DFT results

LaTiO2N (I212121); the study of doping limits (r2SCAN, against HSE06's band edges); n-type doping limit below the conduction-band bottom 0.68 eV; p-type doping limit above the valence-band top 1.57 eV
In2SbP (I-42d); the study of doping limits (r2SCAN+rVV10, against HSE06's band edges); n-type doping limit below the conduction-band bottom -0.78 eV; p-type doping limit above the valence-band top -0.62 eV
ZnCN2 (I-42d); the study of doping limits (r2SCAN+rVV10, against HSE06's band edges); n-type doping limit below the conduction-band bottom 0.87 eV; p-type doping limit above the valence-band top 1.31 eV; higher doping limit 1.31 eV
hexagonal GST-147; the study of doping limits (r2SCAN+rVV10, against HSE06's band edges); n-type doping limit below the conduction-band bottom 0.53 eV; p-type doping limit above the valence-band top -0.08 eV
enargite-type copper thiophosphate; the study of doping limits (r2SCAN, against HSE06's band edges); n-type doping limit below the conduction-band bottom 1.07 eV; p-type doping limit above the valence-band top -1.14 eV; higher doping limit 1.07 eV
NaPH2 (C2/c); the study of doping limits (r2SCAN+rVV10, against HSE06's band edges); n-type doping limit below the conduction-band bottom 0.96 eV
B3 beryllium sulfide; the study of doping limits (r2SCAN, against HSE06's band edges); n-type doping limit below the conduction-band bottom 0.08 eV
GeNa2Se3 (No. 14); the study of doping limits (r2SCAN, against HSE06's band edges); n-type doping limit below the conduction-band bottom 0.81 eV
Ag2AlGaTe4 (No. 82); the study of doping limits (r2SCAN+rVV10, against HSE06's band edges); n-type doping limit below the conduction-band bottom 0.776 eV; p-type doping limit above the valence-band top -0.23 eV
Ag3PS4 (Pmn21); the study of doping limits (r2SCAN, against HSE06's band edges); n-type doping limit below the conduction-band bottom 1.01 eV
CaZrV2O8 (I-4m2); the study of doping limits (r2SCAN, against HSE06's band edges); n-type doping limit below the conduction-band bottom 0.40 eV; p-type doping limit above the valence-band top 2.52 eV
Ga4GeSb2Te (I-42m); the study of doping limits (r2SCAN, against HSE06's band edges); n-type doping limit below the conduction-band bottom 0.46 eV; p-type doping limit above the valence-band top -0.04 eV